Simulation summary

Task: estimate the r²SCAN+rVV10 result for Bi3Ti3Cs (space group C2/m, monoclinic).
Answer: unit cell volume 781.2 Å³, number of atoms in the cell 28 and volume per atom 27.90 Å³

Task: estimate the EAM (force field) result for Mo3TaW2 (space group P2/m, monoclinic).
Answer: unit cell volume (6 atoms) 96.58 Å³

Task: estimate the PET-MAD-S 1.6 (machine-learned potential) result for BAl2P2Sb (space group P3m1, trigonal).
Answer: unit cell volume 119.1 Å³ and number of formula units Z 1

Task: estimate the vdW-DF-cx result for Ca5Ge5H2Br14 (space group P3m1, trigonal).
Answer: unit cell volume 763.9 Å³, number of formula units Z 1 and volume per atom 29.38 Å³